lead orthosilicate (I4/mmm, tetragonal)
functional: HISS
cell volume: 182.0 Å³
number of formula units Z: 2
volume per atom: 13.00 Å³

SnZnO2 (I-42d, tetragonal)
functional: r²SCAN
cell volume (Z = 4): 244.8 Å³
volume per atom: 15.30 Å³

SnSi3 (R3m, rhombohedral)
functional: PW91
cell volume (hexagonal axes, 12 atoms): 287.3 Å³
volume per atom: 23.94 Å³

Ga6IrTeSe (P-62c, hexagonal)
functional: PET-MAD-S 1.6 (machine-learned potential)
cell volume: 356.7 Å³
number of atoms in the cell: 18
volume per atom: 19.82 Å³

Mo8Ga41 (R-3, rhombohedral)
functional: revTPSS
cell volume (hexagonal axes): 2500 Å³
number of atoms in the cell: 147

Ti2AlN MAX phase
functional: r²SCAN
cell volume (8 atoms): 104.5 Å³

Zn2AlBiO6 (R3, rhombohedral)
functional: LDA
cell volume (hexagonal axes): 316.3 Å³
number of atoms in the cell: 30
volume per atom: 10.54 Å³

MnRh2In (R-3m)
functional: r²SCAN
cell volume (hexagonal axes, 12 atoms): 183.2 Å³
volume per atom: 15.27 Å³